DFT results

At the PBE+D3(BJ) level, a sheet of MoSeTe [P-3m1] (5 layers) shows a cleavage energy Ecl of 0.60 J m⁻².

According to PET-OMat-S+D3(BJ) (machine-learned potential), a free-standing 2D crystal of Sb2SeTe2 [R3m, rhombohedral] (2 layers) has a cleavage energy Ecl of 0.41 J m⁻².

At the MACE-MPA-0+D3(BJ) (machine-learned potential) level, a free-standing 2D crystal of Hf2ZrSe6 (hafnium zirconium selenide) [C2/m, monoclinic] (1 layer) shows a cleavage energy Ecl of 0.43 J m⁻².

At the PBE+D3(BJ) level, a free-standing 2D crystal of WSSe [P-3m1, trigonal] (2 layers) shows a cleavage energy Ecl of 0.62 J m⁻².